DFT results

Formula & Symmetry & Functional & n-type DOS effective mass [m_e] & 300 K effective density of conduction-band states N$_{C}$ [per cm³] & ΔE to next CB (same spin) [eV] & Valence-band hole effective mass [m_e] & m$_{h}$* (DOS) [m_e] & Effective valence band density of states (300 K) [per cm³] \\
\hline
LaAu2O4 & I41/a & r²SCAN & 8.9 & 6.7e+20 & 0.15 & 8.6 & 11 & 9.4e+20 \\